First-principles data

At the r²SCAN+rVV10 with HSE06 band edges level, an α2-Ti3Al(0001) contact to orthorhombic silver selenate (001) (remark: this method failed a lab check: a barrier's change between two metals on one substrate) shows an electron injection barrier of -0.01 eV and a hole injection barrier of 2.04 eV.
According to r²SCAN+rVV10 with HSE06 band edges, a ruthenium(0001) coating on barium oxide (001) has an electron injection barrier of 1.47 eV.
At the r²SCAN+rVV10 with HSE06 band edges level, a hafnium(0001) contact to monolayer tin diselenide (remark: the sheet didn't stay whole; this method failed a lab check: a barrier's change between two contacts, against spectra) shows an electron injection barrier of 0.742 eV and a hole injection barrier of 0.693 eV.
At the r²SCAN+rVV10 with HSE06 band edges level, an orthorhombic copper germanide (001) contact to trigonal praseodymium oxysulfide (0001), fit 3 (remark: this method failed a lab check: a barrier's change between two metals on one substrate; 4f levels left out) shows an electron injection barrier of 1.62 eV and a hole injection barrier of 2.26 eV.